monoclinic MgAu3Zn [P2_1/m] by r²SCAN -> Au 5d contribution to N(E_F) in states per eV per Au atom 0.049, Zn 3d contribution to N(E_F) in states per eV per Zn atom 0.004
hexagonal YCo2 [P6/mmm] by r²SCAN -> Y 4d contribution to N(E_F) in states per eV per Y atom 0.18, Co 3d contribution to N(E_F) in states per eV per Co atom 0.24
V2FePd [P4/mmm] by r²SCAN -> V 3d contribution to N(E_F) in states per eV per V atom 1.02, Fe 3d contribution to N(E_F) in states per eV per Fe atom 0.52, Pd 4d contribution to N(E_F) in states per eV per Pd atom 0.15
cubic MgIrPdZn [F-43m] by r²SCAN -> Ir 5d contribution to N(E_F) in states per eV per Ir atom 0.64, Pd 4d contribution to N(E_F) in states per eV per Pd atom 0.25, Zn 3d contribution to N(E_F) in states per eV per Zn atom 0.011
VMoIr6 [P-6m2] by r²SCAN -> V 3d contribution to N(E_F) in states per eV per V atom 0.63, Mo 4d contribution to N(E_F) in states per eV per Mo atom 0.55, Ir 5d contribution to N(E_F) in states per eV per Ir atom 0.42
tetragonal Pt3Al [I4/mcm] by r²SCAN -> Pt 5d contribution to N(E_F) in states per eV per Pt atom 0.56, Al 3p contribution to N(E_F) in states per eV per Al atom 0.072
orthorhombic IrCuIn2 [Amm2] by r²SCAN -> Ir 5d contribution to N(E_F) in states per eV per Ir atom 0.71, Cu 3d contribution to N(E_F) in states per eV per Cu atom 0.096, In 5s contribution to N(E_F) in states per eV per In atom 0.097, In 5p contribution to N(E_F) in states per eV per In atom 0.28
hexagonal Mn3AsO8 [P6_3mc] by r2SCAN+U -> Mn 3d contribution to N(E_F) in states per eV per Mn atom 0.40, As 4s contribution to N(E_F) in states per eV per As atom 0.016, As 4p contribution to N(E_F) in states per eV per As atom 0.045, O 2p contribution to N(E_F) in states per eV per O atom 0.15
monoclinic Y2RhSb [P2_1/m] by r²SCAN -> Y 4d contribution to N(E_F) in states per eV per Y atom 0.15, Rh 4d contribution to N(E_F) in states per eV per Rh atom 0.16, Sb 5s contribution to N(E_F) in states per eV per Sb atom 0.007, Sb 5p contribution to N(E_F) in states per eV per Sb atom 0.24
orthorhombic ordered YGa1.5Al1.5 [Pmmm] by r²SCAN -> Y 4d contribution to N(E_F) in states per eV per Y atom 0.45, Ga 4s contribution to N(E_F) in states per eV per Ga atom 0.11, Ga 4p contribution to N(E_F) in states per eV per Ga atom 0.22, Al 3p contribution to N(E_F) in states per eV per Al atom 0.23
Hg5SeS4 [P3m1] by r2SCAN+rVV10 -> Hg 5d contribution to N(E_F) in states per eV per Hg atom 0.002, Se 4p contribution to N(E_F) in states per eV per Se atom 0.054, S 3p contribution to N(E_F) in states per eV per S atom 0.005
orthorhombic Ca2Au4Zn5 [Fmmm] by r²SCAN -> Ca 3d contribution to N(E_F) in states per eV per Ca atom 0.58, Au 5d contribution to N(E_F) in states per eV per Au atom 0.060, Zn 3d contribution to N(E_F) in states per eV per Zn atom 0.008
rhombohedral Mg2MnAl3S8 [R-3m] by r²SCAN -> Mn 3d contribution to N(E_F) in states per eV per Mn atom 0.58, Al 3p contribution to N(E_F) in states per eV per Al atom 0.004, S 3p contribution to N(E_F) in states per eV per S atom 0.16
Mg2Al [Cmcm] by r²SCAN -> Al 3p contribution to N(E_F) in states per eV per Al atom 0.47
orthorhombic Sc4CBiSb [Cmcm] by r²SCAN -> Sc 3d contribution to N(E_F) in states per eV per Sc atom 1.12, C 2p contribution to N(E_F) in states per eV per C atom 0.071, Bi 6s contribution to N(E_F) in states per eV per Bi atom 0.007, Bi 6p contribution to N(E_F) in states per eV per Bi atom 0.069, Sb 5s contribution to N(E_F) in states per eV per Sb atom 0.007, Sb 5p contribution to N(E_F) in states per eV per Sb atom 0.069
tetragonal SrNiGeN [P4/nmm] by r²SCAN -> Sr 4d contribution to N(E_F) in states per eV per Sr atom 0.15, Ni 3d contribution to N(E_F) in states per eV per Ni atom 0.41, Ge 4s contribution to N(E_F) in states per eV per Ge atom 0.042, Ge 4p contribution to N(E_F) in states per eV per Ge atom 0.30, N 2p contribution to N(E_F) in states per eV per N atom 0.23